{"compound": "trigonal LiTi3Te6", "space_group": "P-3m1", "method": "r2SCAN+rVV10", "Wulff shape elongation": 1, "flatness of the Wulff construction": 2.55, "surface area fraction of the dominant form on the equilibrium crystal shape [%]": 54, "average surface energy of the equilibrium crystal shape [J m⁻²]": 0.35, "5 nm particle formation energy [eV atom⁻¹]": -0.799, "sphericity of the Wulff shape": 0.78}
{"compound": "rhombohedral Sc2BiS", "space_group": "R-3m", "method": "r2SCAN+rVV10", "Wulff shape elongation": 1.05, "flatness of the Wulff construction": 1, "surface area fraction of the dominant form on the equilibrium crystal shape [%]": 100, "average surface energy of the equilibrium crystal shape [J m⁻²]": 0.624, "5 nm particle formation energy [eV atom⁻¹]": -1.300}
{"compound": "tetragonal Cu3TiS4", "space_group": "I-42m", "method": "r2SCAN+rVV10", "remark": "with most of the surface rearranged", "Wulff shape elongation": 1, "flatness of the Wulff construction": 1.06, "average surface energy of the equilibrium crystal shape [J m⁻²]": 0.61, "5 nm particle formation energy [eV atom⁻¹]": -0.642, "sphericity of the Wulff shape": 0.95, "relative area of the {001} form in the equilibrium morphology [%]": 13.9}
{"compound": "CrB-type ScSi", "space_group": "Cmcm", "method": "r2SCAN", "Wulff shape elongation": 1.11, "flatness of the Wulff construction": 1.02, "surface area fraction of the dominant form on the equilibrium crystal shape [%]": 66, "average surface energy of the equilibrium crystal shape [J m⁻²]": 1.29, "5 nm particle formation energy [eV atom⁻¹]": -0.671, "sphericity of the Wulff shape": 0.88}
{"compound": "orthorhombic Y5AsSe4", "space_group": "Immm", "method": "r2SCAN+rVV10", "Wulff shape elongation": 1, "flatness of the Wulff construction": 1.004, "average surface energy of the equilibrium crystal shape [J m⁻²]": 0.76, "5 nm particle formation energy [eV atom⁻¹]": -1.863, "sphericity of the Wulff shape": 0.81}
{"compound": "BiZn2VO6", "space_group": "P-1", "method": "r2SCAN", "Wulff shape elongation": 1.16, "flatness of the Wulff construction": 1.083, "surface area fraction of the dominant form on the equilibrium crystal shape [%]": 26, "average surface energy of the equilibrium crystal shape [J m⁻²]": 0.60, "5 nm particle formation energy [eV atom⁻¹]": -1.855, "sphericity of the Wulff shape": 0.88}
{"compound": "tetragonal HoMn2Ge2", "space_group": "I4/mmm", "method": "r2SCAN", "Wulff shape elongation": 1, "flatness of the Wulff construction": 1.34, "average surface energy of the equilibrium crystal shape [J m⁻²]": 1.09, "5 nm particle formation energy [eV atom⁻¹]": -0.415, "relative area of the {001} form in the equilibrium morphology [%]": 0.9}
{"compound": "Rb3Sc2Cl9", "space_group": "R-3c", "method": "r2SCAN+rVV10", "Wulff shape elongation": 1, "flatness of the Wulff construction": 1.1, "surface area fraction of the dominant form on the equilibrium crystal shape [%]": 57, "average surface energy of the equilibrium crystal shape [J m⁻²]": 0.19, "5 nm particle formation energy [eV atom⁻¹]": -2.446, "sphericity of the Wulff shape": 0.91}
{"compound": "orthorhombic PrNiSi2", "space_group": "Cmcm", "method": "r2SCAN", "Wulff shape elongation": 1.09, "flatness of the Wulff construction": 1.019, "surface area fraction of the dominant form on the equilibrium crystal shape [%]": 31, "average surface energy of the equilibrium crystal shape [J m⁻²]": 1.44, "5 nm particle formation energy [eV atom⁻¹]": -0.638, "sphericity of the Wulff shape": 0.97}